{"formula": "FeSi4P4", "sg": "P1", "case": "Ge on P's site, site 1a at 0.63 0.4 0.12, in the growth that favours it most", "xc": "r2SCAN with HSE06 band edges", "E_form (EF at midgap) [eV]": 1.18}
{"formula": "Ba3CaSi2", "sg": "Ibam", "case": "Fe on Ca's site, in the growth that favours it most", "xc": "r2SCAN with HSE06 band edges", "remark": "further charges may be stable", "E_form (EF at midgap) [eV]": 2.17}
{"formula": "Mg3WN4", "sg": "Pmn21", "case": "W vacancy, in the growth that favours it most", "xc": "r2SCAN with HSE06 band edges", "remark": "further charges may be stable", "E_form (EF at midgap) [eV]": 7.08}
{"formula": "zincblende boron phosphide", "case": "lithium at an interstitial site, growth conditions most conducive to defect formation", "xc": "r2SCAN with HSE06 band edges", "E_form (EF at midgap) [eV]": 2.01}
{"formula": "Mg2ZnO3", "sg": "P-3m1", "case": "lithium replacing zinc, growth conditions most conducive to defect formation", "xc": "r2SCAN with HSE06 band edges", "remark": "further charges may be stable", "E_form (EF at midgap) [eV]": -0.66}
{"formula": "brannerite cadmium metavanadate", "case": "fluorine replacing oxygen, Wyckoff position 4i (0.33, 0, 0.87), at the chemical potential limit that most favours the defect", "xc": "r2SCAN with HSE06 band edges", "remark": "further charges may be stable", "E_form (EF at midgap) [eV]": -0.39}
{"formula": "Cs4Mg3H10", "sg": "Cmce", "case": "barium replacing cesium, 8f site at (0, 0.05, 0.36), in equilibrium with the host's decomposition products", "xc": "r2SCAN with HSE06 band edges", "remark": "further charges may be stable", "E_form (EF at midgap) [eV]": -0.43}
{"formula": "Sn3O4 (tritin tetroxide)", "sg": "P42/mbc", "case": "oxygen monovacancy, 8g site at (0.33, 0.83, 0.25), under growth conditions most favorable to the defect", "xc": "r2SCAN with HSE06 band edges", "remark": "further charges may be stable", "E_form (EF at midgap) [eV]": 1.36}
{"formula": "SrIn2S4 (strontium indium sulfide)", "sg": "Fddd", "case": "antisite indium on the sulfur sublattice, Wyckoff site 32h, x = 0.02, y = -0.0, z = 0.66, growth conditions giving the lowest defect formation energy", "xc": "r2SCAN+rVV10 with HSE06 band edges", "remark": "further charges may be stable", "E_form (EF at midgap) [eV]": 2.05}
{"formula": "Ba3Sn2P4", "sg": "P21/c", "case": "Se on P's site, site 4e at 0.07 0.68 0.2, in the growth that favours it most", "xc": "r2SCAN+rVV10 with HSE06 band edges", "remark": "further charges may be stable", "E_form (EF at midgap) [eV]": 0.46}
{"formula": "ordered GaSb0.5As0.5", "sg": "I-42d", "case": "carbon replacing arsenic, growth conditions most conducive to defect formation", "xc": "r2SCAN+rVV10 with HSE06 band edges", "E_form (EF at midgap) [eV]": 1.47}
{"formula": "NaPrTe2", "sg": "Fd-3m", "case": "tellurium monovacancy, growth conditions most conducive to defect formation", "xc": "r2SCAN+rVV10 with HSE06 band edges", "remark": "further charges may be stable", "E_form (EF at midgap) [eV]": 0.65}
{"formula": "Ca2SnO4 (calcium orthostannate)", "sg": "Imma", "case": "hydrogen at an interstitial site, growth conditions most conducive to defect formation", "xc": "r2SCAN with HSE06 band edges", "remark": "further charges may be stable", "E_form (EF at midgap) [eV]": 0.24}
{"formula": "BaHf(PO4)2", "sg": "C2/m", "case": "interstitial H, in the growth that favours it most", "xc": "r2SCAN with HSE06 band edges", "remark": "further charges may be stable", "E_form (EF at midgap) [eV]": 1.25}
{"formula": "ordered CaMgGe0.5Si0.5", "sg": "P4mm", "case": "germanium monovacancy, growth conditions most conducive to defect formation", "xc": "r2SCAN with HSE06 band edges", "remark": "further charges may be stable", "E_form (EF at midgap) [eV]": 1.31}
{"formula": "PdGeSeS2", "sg": "C2/m", "case": "nitrogen replacing sulfur, Wyckoff position 4i (0.13, 0, 0.96), at the chemical potential limit that most favours the defect", "xc": "r2SCAN+rVV10 with HSE06 band edges", "E_form (EF at midgap) [eV]": 3.03}